Simulation summary

With r²SCAN+U shifted to the HSE06 gap, we obtain for rhombohedral NiCo2Ti3(PO4)6 (R3) a direct-transition absorption onset at α = 1 × 10⁴ cm⁻¹ of 3.78 eV, a calculated E_onset − Eg of 0.19 eV, a direct-transition absorption onset at α = 10 × 10⁴ cm⁻¹ of 4.22 eV, an α_dir(589 nm) of 0.00 per μm and a theoretical maximum power conversion efficiency of a 0.5 μm thick solar cell from direct absorption of 0.4 %.
Calculations on AgNbO(SeO3)2 (Cmcm) with r²SCAN+rVV10 shifted to the HSE06 gap yield a direct-transition absorption onset at α = 1 × 10⁴ cm⁻¹ of 2.92 eV, a calculated E_onset − Eg of 0.04 eV, a direct-transition absorption onset at α = 10 × 10⁴ cm⁻¹ of 4.35 eV, an α_dir(589 nm) of 0.00 per μm and a theoretical maximum power conversion efficiency of a 0.5 μm thick solar cell from direct absorption of 4.7 %.
Calculations on trigonal K3Zn2SnF9 (P-3m1) with r²SCAN shifted to the HSE06 gap yield a direct-transition absorption onset at α = 1 × 10⁴ cm⁻¹ of 4.73 eV, a calculated E_onset − Eg of 0.23 eV, a direct-transition absorption onset at α = 10 × 10⁴ cm⁻¹ of 4.73 eV, an α_dir(589 nm) of 0.00 per μm and a theoretical maximum power conversion efficiency of a 0.5 μm thick solar cell from direct absorption of 0.0 %.
Calculations on hexagonal BaYZn3GaO7 (P63mc) with r²SCAN shifted to the HSE06 gap yield a direct-transition absorption onset at α = 1 × 10⁴ cm⁻¹ of 4.05 eV, a calculated E_onset − Eg of 0.02 eV, a direct-transition absorption onset at α = 10 × 10⁴ cm⁻¹ of 5.07 eV, an α_dir(589 nm) of 0.00 per μm and a theoretical maximum power conversion efficiency of a 0.5 μm thick solar cell from direct absorption of 0.0 %.
With r²SCAN shifted to the HSE06 gap, we obtain for Ag2MgF4 (Cmmm) a direct-transition absorption onset at α = 1 × 10⁴ cm⁻¹ of 4.23 eV, a calculated E_onset − Eg of 1.31 eV, a direct-transition absorption onset at α = 10 × 10⁴ cm⁻¹ of 5.43 eV, an α_dir(589 nm) of 0.00 per μm and a theoretical maximum power conversion efficiency of a 0.5 μm thick solar cell from direct absorption of 0.1 %.
Calculations on C3H10CdCl2O2S (Pna21) with r²SCAN+rVV10 shifted to the HSE06 gap yield a direct-transition absorption onset at α = 1 × 10⁴ cm⁻¹ of 5.99 eV, a calculated E_onset − Eg of 0.31 eV, a direct-transition absorption onset at α = 10 × 10⁴ cm⁻¹ of 6.78 eV, an α_dir(589 nm) of 0.00 per μm and a theoretical maximum power conversion efficiency of a 0.5 μm thick solar cell from direct absorption of 0.0 %.
Calculations on monoclinic C8H13N3O5 (P21) with r²SCAN+rVV10 shifted to the HSE06 gap yield a direct-transition absorption onset at α = 1 × 10⁴ cm⁻¹ of 6.18 eV, a calculated E_onset − Eg of 0.04 eV, a direct-transition absorption onset at α = 10 × 10⁴ cm⁻¹ of 6.20 eV, an α_dir(589 nm) of 0.00 per μm and a theoretical maximum power conversion efficiency of a 0.5 μm thick solar cell from direct absorption of 0.0 %.
Calculations on tetragonal CsTlPbF4 (I4mm) with r²SCAN shifted to the HSE06 gap yield a direct-transition absorption onset at α = 1 × 10⁴ cm⁻¹ of 4.05 eV, a calculated E_onset − Eg of 0.03 eV, a direct-transition absorption onset at α = 10 × 10⁴ cm⁻¹ of 4.82 eV, an α_dir(589 nm) of 0.00 per μm and a theoretical maximum power conversion efficiency of a 0.5 μm thick solar cell from direct absorption of 0.0 %.
Calculations on C16H11Cl4CsO6 (P-1) with r²SCAN+rVV10 shifted to the HSE06 gap yield a direct-transition absorption onset at α = 1 × 10⁴ cm⁻¹ of 4.67 eV, a calculated E_onset − Eg of 0.17 eV, a direct-transition absorption onset at α = 10 × 10⁴ cm⁻¹ of 4.70 eV, an α_dir(589 nm) of 0.00 per μm and a theoretical maximum power conversion efficiency of a 0.5 μm thick solar cell from direct absorption of 0.0 %.
With r²SCAN+rVV10 shifted to the HSE06 gap, we obtain for triclinic C14H20Co3N22O10 (P-1) a direct-transition absorption onset at α = 1 × 10⁴ cm⁻¹ of 4.14 eV, a calculated E_onset − Eg of 0.37 eV, a direct-transition absorption onset at α = 10 × 10⁴ cm⁻¹ of 5.06 eV, an α_dir(589 nm) of 0.00 per μm and a theoretical maximum power conversion efficiency of a 0.5 μm thick solar cell from direct absorption of 0.0 %.
With r²SCAN+U shifted to the HSE06 gap, we obtain for tetragonal LiCoInF6 (P42nm) a direct-transition absorption onset at α = 1 × 10⁴ cm⁻¹ of 5.73 eV, a calculated E_onset − Eg of 1.28 eV, a direct-transition absorption onset at α = 10 × 10⁴ cm⁻¹ of 7.44 eV, an α_dir(589 nm) of 0.00 per μm and a theoretical maximum power conversion efficiency of a 0.5 μm thick solar cell from direct absorption of 0.0 %.
Calculations on Na2LiLaBr6 (R3) with r²SCAN+rVV10 shifted to the HSE06 gap yield a direct-transition absorption onset at α = 1 × 10⁴ cm⁻¹ of 5.76 eV, a calculated E_onset − Eg of 0.19 eV, a direct-transition absorption onset at α = 10 × 10⁴ cm⁻¹ of 5.86 eV, an α_dir(589 nm) of 0.00 per μm and a theoretical maximum power conversion efficiency of a 0.5 μm thick solar cell from direct absorption of 0.0 %.
With r²SCAN shifted to the HSE06 gap, we obtain for monoclinic KBa2PuO6 (P21/c) a direct-transition absorption onset at α = 1 × 10⁴ cm⁻¹ of 3.52 eV, a calculated E_onset − Eg of 0.04 eV, a direct-transition absorption onset at α = 10 × 10⁴ cm⁻¹ of 3.62 eV, an α_dir(589 nm) of 0.00 per μm and a theoretical maximum power conversion efficiency of a 0.5 μm thick solar cell from direct absorption of 1.2 %.
Calculations on orthorhombic MgCoSnO4 (Imma) with r²SCAN+U shifted to the HSE06 gap yield a direct-transition absorption onset at α = 1 × 10⁴ cm⁻¹ of 4.16 eV, a calculated E_onset − Eg of 1.29 eV, a direct-transition absorption onset at α = 10 × 10⁴ cm⁻¹ of 5.06 eV, an α_dir(589 nm) of 0.00 per μm and a theoretical maximum power conversion efficiency of a 0.5 μm thick solar cell from direct absorption of 0.5 %.
With r²SCAN shifted to the HSE06 gap, we obtain for rhombohedral CaGa2As2O7 (R32) a direct-transition absorption onset at α = 1 × 10⁴ cm⁻¹ of 5.46 eV, a calculated E_onset − Eg of 0.15 eV, a direct-transition absorption onset at α = 10 × 10⁴ cm⁻¹ of 5.46 eV, an α_dir(589 nm) of 0.00 per μm and a theoretical maximum power conversion efficiency of a 0.5 μm thick solar cell from direct absorption of 0.0 %.
With r²SCAN+rVV10 shifted to the HSE06 gap, we obtain for triclinic C24H38Br2NiO2P2 (P-1) a direct-transition absorption onset at α = 1 × 10⁴ cm⁻¹ of 4.22 eV, a calculated E_onset − Eg of 0.61 eV, a direct-transition absorption onset at α = 10 × 10⁴ cm⁻¹ of 4.25 eV, an α_dir(589 nm) of 0.00 per μm and a theoretical maximum power conversion efficiency of a 0.5 μm thick solar cell from direct absorption of 0.0 %.